Computed values

Formula, Symmetry, System, Method, Result
ScNbxTa1−xO4 (x = 0.75), "P2/c, no. 13", randomly mixed alloy, DFT-HSE06, computed band gap with spin-orbit coupling 5.22 eV; computed least direct gap 5.23 eV; computed gap bowing 0.54 eV
BiSc4Sb3, "I4/mmm, no. 139", -, DFT-HSE06, computed band gap with spin-orbit coupling 0.00 eV